Q: What does r²SCAN give for La2Pt4AlSn3 (P-4m2, #115)?
A: The Vzz(La) is 3.60 ×10²¹ V/m², the ηQ(La) is 0.58, the absolute value of eQV_zz/h at the lanthanum nucleus is 18.0 MHz, the highest nuclear quadrupole resonance frequency of lanthanum is 3.71 MHz, the Vzz(Al) is -0.96 ×10²¹ V/m² and the ηQ(Al) is 0.00.

Task: estimate the r²SCAN+SOC result for the (100) surface of Ta4In (C2/m) (20.3 Å film) (remark: doubtful: it includes the strain energy of another functional's geometry).
Answer: γ_surf 3.43 J m⁻²

Q: What does r²SCAN+rVV10 give for CsSm2CuSe4 (Cmcm, #63) (remark: 4f moments left out)?
A: The net magnetization is 0.00 Bohr magnetons per atom.

Task: estimate the r²SCAN result for Ti2In (I4/mmm, #139).
Answer: E_form -0.23 eV/atom

Q: What does GGA-PBEsol give for stannite Cu2CdSnS4 (I-42m) (-0.5% uniaxial strain along [100])?
A: The strain energy per atom is 0.079 meV per atom and the uniaxial stress (+ tensile, − compressive) is -0.201 GPa.

Task: estimate the r²SCAN result for LaCoZn2Ga (P4/mmm, #123).
Answer: net magnetization 0.18 Bohr magnetons per atom

Task: estimate the PET-OMAD-S (machine-learned potential) result for Sc2PdSi2 (P4/mbm) (remark: without LO-TO splitting).
Answer: top zone-centre optical mode 407 cm-1

Task: estimate the r²SCAN result for CoInAs (Pmn21, #31).
Answer: spectral reflectance R(λ) at 450 nm 54 %, spectral reflectance R(λ) at 550 nm 53 %, spectral reflectance R(λ) at 633 nm 53 % and spectral reflectance R(λ) at 650 nm 53 %

Q: What does r²SCAN+rVV10 give for C14H17N3O4 (P-1, #2)?
A: The energy above the convex hull is 213 meV per atom, the E_coh is 4.81 eV/atom and the mass density is 1.50 g/cm^3.

Task: estimate the r²SCAN+U shifted to the HSE06 gap result for CsV4Se8O24Cl (I4, #79).
Answer: index of refraction at 589 nm for light polarized perpendicular to the c-axis 1.90 and refractive index for 589 nm light polarised parallel to the c-axis 2.10

Task: estimate the r²SCAN+rVV10 result for RbIn2NpCl6 (R3, #146).
Answer: electron DOS effective mass 19 m_e, Nc at 300 K 2e+21 cm⁻³, energy difference from the first conduction band to the next with the same spin 0.09 eV, energy offset to the CBM of the other spin channel 0.53 eV, valence-band density-of-states effective mass 16 m_e and hole effective density of states (Nv) at 300 K 1.6e+21 cm⁻³

Task: estimate the r²SCAN+rVV10 result for ScNpCl6 (C2/m, #12).
Answer: magnetization 0.21 T

Q: What does r²SCAN give for FeRu2Rh9 (P4/mmm, #123)?
A: The V/N is 13.6 Å³/atom.

Q: What does r²SCAN give for Sr6NiRu2O12 (C2/m, #12)?
A: The AFM–PM transition temperature TN is 230 K, the mean-field transition temperature TMF is 514 K, the magnon band width is 183 meV, the max. magnon speed is 24 km/s and the min. magnon speed is 4.5 km/s.

Q: What does r²SCAN give for Pd3B (P6322)?
A: The absolute value of eQV_zz/h at the boron nucleus is 0.061 MHz and the highest nuclear quadrupole resonance frequency of boron is 0.030 MHz.

Q: What does LDA give for TaNb2Co2Al7 (Cm, #8) (uniaxial strain ε = +1.5% along [010])?
A: The DOS within ~0.4 eV of EF is 0.677 states/eV per atom.

Q: What does r²SCAN with HSE06 band edges give for interstitial H in CuBO2 (I-42d) (in the growth that favours it most)?
A: The midgap formation energy is 2.43 eV.

Q: What does r²SCAN give for ordered In0.5Ga0.5As (P3m1, #156)?
A: The E_form is -0.39 eV/atom.

Q: What does r²SCAN give for LaAg8In3 (P3m1)?
A: The CIE 1976 lightness is 89, the colour parameter a* is 0.00, the CIE 1976 b* coordinate is 2 and the C* value in CIELAB color space is 2.

Q: What does r²SCAN give for Ru5Al4Si (P4/mmm, #123)?
A: The real part of the dielectric function at 633 nm is -1.0 and the imaginary part of the dielectric function at 633 nm is 3.5.

Q: What does r²SCAN+U give for K3PuBr6 (R-3, #148)?
A: The net magnetization is 0.50 Bohr magnetons per atom.

Task: estimate the r²SCAN+DMFT at 600 K with a fixed double counting result for Co2HfGa (Fm-3m).
Answer: relative DMFT spectral weight of the magnetic ions at the poorer gap edge (taken as 0 for no gap or a gap set by a wide band) 0.00 %

Q: What does HSE give for SiS2 (P3221, #154)?
A: The lowest zone-center optical phonon frequency (negative if imaginary) is 59.76 cm-1.

Task: estimate the r²SCAN+rVV10 result for BaSr2Bi2 (P-3m1, #164).
Answer: computed volume deformation potential of the minimum direct band gap 0.26 eV and incompressibility K 21.6 GPa